First-principles data

r2SCAN with spin-orbit coupling in second variation predicts that CrCuRb2Cl6 [P-3m1] has a r2SCAN orbital moment on the atom with the largest magnetic moment of -0.025 μB.
r2SCAN with spin-orbit coupling in second variation predicts that MnBi2Te4 [R-3m] has a r2SCAN orbital moment on the atom with the largest magnetic moment of 0.019 μB.